Task: estimate the r²SCAN result for UCuTlS4 (P21/m, monoclinic).
Answer: size of the spin moment per uranium atom with spin-orbit interaction included 1.28 Bohr magnetons and total spin moment M_spin with spin–orbit coupling (SOC) 1.16 μB per formula unit